Computed values

formula	space group	method	cell volume [Å³]	number of atoms in the cell
MgZrIrCo	P42/mmc	DFT (PBEsol)	121.6	8